Computed values

| Compound | Space group | Theory | Result |
|---|---|---|---|
| WVSiN | Pmm2 | r²SCAN | unit cell volume 48.54 Å³; number of atoms in the cell 4 |
| AuCuSe | Cmcm | MACE-MPA-0 (machine-learned potential) | unit cell volume (Z = 4) 252.2 Å³ |
| MnFe8Ru3Pd4 | P4mm, No. 99 | MACE-MPA-0 (machine-learned potential) | cell volume 212.5 Å³; number of atoms in the cell 16 |
| TaW | R-3m | GGA-PBEsol | unit-cell volume (hexagonal axes, 6 atoms) 102.5 Å³ |
| TaMoIr10 | C2/m, No. 12 | HSE | volume of the conventional unit cell 343.6 Å³; number of formula units Z 2 |
| Ta3WC4 | C2/c | PET-MAD-S 1.6 (machine-learned potential) | unit cell volume (32 atoms) 349.1 Å³; volume per atom 10.91 Å³ |
| MoPt2Se3Te3 | P3m1, No. 156 | rev-vdW-DF2 | cell volume (9 atoms) 208.4 Å³ |
| AuSeBr | Pnma | r²SCAN+rVV10 | unit cell volume (Z = 8) 620.4 Å³ |
| Hg3Se2Br2 | C2/m, No. 12 | MS2 | conventional cell volume 1675 Å³; number of formula units Z 8 |
| NbMoS4 | P2/m, No. 10 | PBE+D3(BJ) | conventional cell volume (6 atoms) 107.6 Å³ |
| Ti3Nb2N5 | R-3m | PET-MAD-S 1.6 (machine-learned potential) | unit-cell volume (hexagonal axes, Z = 3) 300.9 Å³; volume per atom 10.03 Å³ |
| CsKScBiTe4 | P2/m, No. 10 | r²SCAN | volume of the conventional unit cell (Z = 1) 296.7 Å³ |
| YAgOTe | P4/nmm, No. 129 | r²SCAN | unit cell volume 163.4 Å³; number of formula units Z 2 |
| NiCuAl3 | P2/m, No. 10 | r²SCAN | unit cell volume (Z = 2) 139.8 Å³; volume per atom 13.98 Å³ |
| HfSnO4 | I41/amd, No. 141 | HSE | unit cell volume 308.1 Å³; number of atoms in the cell 24; volume per atom 12.84 Å³ |
| Hf2SiGe | Pmc21 | PET-OMat-S (machine-learned potential) | unit-cell volume 142.5 Å³; number of formula units Z 2 |
| HfW | P21/m, No. 11 | TM | volume of the unit cell (4 atoms) 72.66 Å³; volume per atom 18.16 Å³ |
| Hf2Zr2Ta3NbSn4 | C2, No. 5 | r²SCAN | conventional cell volume 504.1 Å³; number of atoms in the cell 24 |
| TaFeCo2 | P4/mmm, No. 123 | r²SCAN | unit cell volume (4 atoms) 48.76 Å³ |
| SrSb2 | P21/m | PET-OMAD-S (machine-learned potential) | cell volume V (6 atoms) 181.9 Å³ |
| perovskite Ti3AlC | - | SevenNet-0 (machine-learned potential) | unit cell volume 73.01 Å³; number of formula units Z 1 |
| T2-MgAl2C2 | - | HSEsol | cell volume 56.00 Å³; number of atoms in the cell 5 |
| SrAuBi | F-43m | GGA-PBEsol | cell volume V 351.0 Å³; number of formula units Z 4 |
| Li4Ba3Sn8 | C2/m | r²SCAN | cell volume V 856.5 Å³; number of atoms in the cell 30 |